Simulation summary

* ScRu2B3 (space group Cmcm): DFT-r2SCAN absorption of a small sphere in water (400 to 700 nm) 8.0 μm²/μm³, absorption of a small sphere in water (700 to 1350 nm) 3.2 μm²/μm³
* MgNi4P2 (space group P4_2/mnm): DFT-r2SCAN absorption of a small sphere in water (400 to 700 nm) 22 μm²/μm³, absorption of a small sphere in water (700 to 1350 nm) 4.7 μm²/μm³
* manganese aluminum (MnAl) (space group P4/nmm): DFT-r2SCAN absorption of a small sphere in water (400 to 700 nm) 15 μm²/μm³, absorption of a small sphere in water (700 to 1350 nm) 4.1 μm²/μm³
* V2CS2 (space group R-3m): r²SCAN+rVV10 absorption of a small sphere in water (400 to 700 nm) 11 μm²/μm³, absorption of a small sphere in water (700 to 1350 nm) 5.7 μm²/μm³
* HfNb11 (space group Cmmm): DFT-r2SCAN absorption of a small sphere in water (400 to 700 nm) 14 μm²/μm³, absorption of a small sphere in water (700 to 1350 nm) 3.8 μm²/μm³
* Nb5Al4 (space group P6_3/mcm): DFT-r2SCAN absorption of a small sphere in water (400 to 700 nm) 14 μm²/μm³, absorption of a small sphere in water (700 to 1350 nm) 4.5 μm²/μm³
* ZrZn2Sn (space group P4/mmm): DFT-r2SCAN absorption of a small sphere in water (400 to 700 nm) 11 μm²/μm³, absorption of a small sphere in water (700 to 1350 nm) 6.6 μm²/μm³
* ScPd8Bi2 (space group Immm): DFT-r2SCAN absorption of a small sphere in water (400 to 700 nm) 16 μm²/μm³, absorption of a small sphere in water (700 to 1350 nm) 4.7 μm²/μm³
* InSn2Te3 (space group Immm): r²SCAN+rVV10 absorption of a small sphere in water (400 to 700 nm) 9.7 μm²/μm³, absorption of a small sphere in water (700 to 1350 nm) 3.0 μm²/μm³
* BaPd4In6 (space group P-6m2): DFT-r2SCAN absorption of a small sphere in water (400 to 700 nm) 24 μm²/μm³, absorption of a small sphere in water (700 to 1350 nm) 3.7 μm²/μm³
* BaRu4P12 (space group Im-3): DFT-r2SCAN absorption of a small sphere in water (400 to 700 nm) 3.8 μm²/μm³, absorption of a small sphere in water (700 to 1350 nm) 5.2 μm²/μm³
* Mg6Ag5 (space group Immm): DFT-r2SCAN absorption of a small sphere in water (400 to 700 nm) 15 μm²/μm³, absorption of a small sphere in water (700 to 1350 nm) 2.0 μm²/μm³
* WMnIr2 (space group I4/mmm): DFT-r2SCAN absorption of a small sphere in water (400 to 700 nm) 7.6 μm²/μm³, absorption of a small sphere in water (700 to 1350 nm) 3.9 μm²/μm³
* Sc2PdO (space group C2/m): DFT-r2SCAN absorption of a small sphere in water (400 to 700 nm) 26 μm²/μm³, absorption of a small sphere in water (700 to 1350 nm) 8.3 μm²/μm³
* Mg2SnN (space group P6_3/mmc): DFT-r2SCAN absorption of a small sphere in water (400 to 700 nm) 19 μm²/μm³, absorption of a small sphere in water (700 to 1350 nm) 2.8 μm²/μm³
* Fe2Al (space group C2/m): DFT-r2SCAN absorption of a small sphere in water (400 to 700 nm) 18 μm²/μm³, absorption of a small sphere in water (700 to 1350 nm) 5.8 μm²/μm³